First-principles data

Q: What does r2SCAN give for Au$_{3}$In$_{2}$Si (Cmcm)?
A: The L* is 89, the CIELAB a* is -1, the yellowness (b*) is 1 and the CIELAB chroma C* is 1.

Q: What does r2SCAN give for Cu$_{2}$GaLa$_{2}$ (Immm)?
A: The L* is 83, the CIELAB a* is -4, the yellowness (b*) is 6 and the CIELAB chroma C* is 7.

Q: What does r2SCAN give for LiMg$_{2}$Tl (Fm$\bar{3}$m)?
A: The L* is 89, the CIELAB a* is -2, the yellowness (b*) is -3 and the CIELAB chroma C* is 4.

Task: estimate the r2SCAN+rVV10 result for P$_{2}$SiTe$_{3}$Y$_{6}$ (C2/m).
Answer: L* 62, CIELAB a* 2, yellowness (b*) -1 and CIELAB chroma C* 3

Q: What does r2SCAN give for CaMg$_{3}$Rh$_{4}$ (P4/mmm)?
A: The L* is 79, the CIELAB a* is 1, the yellowness (b*) is 3 and the CIELAB chroma C* is 3.

Q: What does r2SCAN give for Au$_{9}$BaSb$_{2}$ (R$\bar{3}$m)?
A: The L* is 80, the CIELAB a* is 2, the yellowness (b*) is 2 and the CIELAB chroma C* is 3.

Q: What does r2SCAN give for CdPdTi (P4/nmm)?
A: The L* is 84, the CIELAB a* is 1, the yellowness (b*) is 8 and the CIELAB chroma C* is 8.

Q: What does r2SCAN give for AuGa$_{3}$Sr (I4mm)?
A: The L* is 81, the CIELAB a* is 3, the yellowness (b*) is 7 and the CIELAB chroma C* is 8.

Q: What does r2SCAN give for Al$_{2}$BaLa$_{3}$ (Pmc2$_{1}$)?
A: The L* is 82, the CIELAB a* is -1, the yellowness (b*) is 0.00 and the CIELAB chroma C* is 1.

Task: estimate the r2SCAN result for Cr$_{3}$Ir$_{3}$Rh$_{2}$ (Immm).
Answer: L* 83, CIELAB a* 2, yellowness (b*) -2 and CIELAB chroma C* 2

Task: estimate the r2SCAN result for GaMg$_{5}$ (P$\bar{6}$m2).
Answer: L* 95, CIELAB a* -1, yellowness (b*) 1 and CIELAB chroma C* 1

Q: What does r2SCAN give for Mg$_{3}$Rh$_{3}$Zr (Cmmm)?
A: The L* is 77, the CIELAB a* is 2, the yellowness (b*) is 3 and the CIELAB chroma C* is 3.